Ta2NbN3 [P-62m], (10-10) surface | the study of adsorption in the RPA (on RPBE's orbitals and structures) | RPA energy of CO bound to a single surface atom minus that at its lowest-energy other site -0.18 eV